Computed values

When Ag₃Zn₅Al₃ [R3m, No. 160] is calculated with r²SCAN, from the Fermi surface, the mean plasma frequency is 6.55 eV.